Cs2LiYBi2 (space group #26) / r²SCAN+rVV10 / density 5.04 g cm⁻³ / formation energy with respect to competing phases 63 meV atom⁻¹ / crystal binding energy relative to isolated atoms 2.83 eV per atom